Simulation summary

Cu3SbSe4 (I-42m) by PBEsol+SOC => electrical resistivity at 300 K 61 micro-ohm cm
Hf3ZrCN3 (I4mm), lattice parameters set to Hf3TiCN3 values by PBEsol => electrical resistivity at 300 K 10 micro-ohm cm
NdPdGa (Pnma) by r2SCAN => electrical resistivity at 300 K 71 micro-ohm cm
Dy2GeSe (C2/c) by r2SCAN => electrical resistivity at 300 K 35 micro-ohm cm
HfTaNi6 (P-6m2) by PBEsol => electrical resistivity at 300 K 24 micro-ohm cm
La5AsTe4 (I4/mmm) by PBEsol+SOC => electrical resistivity at 300 K 26 micro-ohm cm
Ca5YZn6 (Cmmm) by r2SCAN => electrical resistivity at 300 K 25 micro-ohm cm
ordered PdIn0.5Al0.5 (Fm-3m) by PBEsol (remark: doubtful: two programs disagree under PBEsol) => electrical resistivity at 300 K 11 micro-ohm cm
BaMgZn2Al2 (P-3m1) by PBEsol => electrical resistivity at 300 K 30 micro-ohm cm
Sc3CuGa5 (P-62m) by PBEsol => electrical resistivity at 300 K 42 micro-ohm cm
Mg2Zr7N9 (P-3m1) by r2SCAN => electrical resistivity at 300 K 46 micro-ohm cm